Simulation summary

AgTaCl$_7$ (No. 2) was studied in r2SCAN+rVV10, where its unit cell volume (18 atoms) equals 457.2 Å³ and its volume per atom equals 25.40 Å³.